formula  symmetry  theory  total magnetic moment [μB per formula unit]
rhombohedral Cs6CdIn6Sn6  #148  r²SCAN  0.00